Simulation summary

compound & symmetry & theory & unit cell volume [Å³] & number of formula units Z \\
\hline
tetragonal CrCo4 & I4/m, #87 & SevenNet-0 (machine-learned potential) & 105.5 & 2 \\